HSE06 hybrid DFT predicts that a neutral Co-on-Os antisite in Sr2CoOsO6 (I4/m) (40-atom cell) has a total spin moment per cell of 23 μ_B and a max. atomic spin moment m_s of 3.148 μ_B.

r2SCAN+D4 predicts that S substituting for N in Sr4N2HBr (R-3m) (1 in 8) (remark: doubtful) has a total spin moment per cell of 0.182 μ_B and a max. atomic spin moment m_s of 0.009 μ_B.

DFT (PBEsol) predicts that Fe substituting for In in delafossite AgInO2 (R-3m) (1 in 7) has a total spin moment per cell of 1.073 μ_B and a max. atomic spin moment m_s of 1.068 μ_B.

revTPSS gives In_Ge in iron tin germanide Fe3Sn2Ge (P6/mmm) (1-in-6 replacement) (remark: not the ground state; doubtful) a total spin moment per cell of 37.97 μ_B.